DFT results

Task: estimate the MACE-MPA-0 (machine-learned potential) result for orthorhombic SiSn (Imm2).
Answer: unit-cell volume 327.2 Å³ and number of formula units Z 6

Task: estimate the DFT-r2SCAN result for scheelite-type scandium vanadate.
Answer: unit cell volume 249.9 Å³ and number of formula units Z 4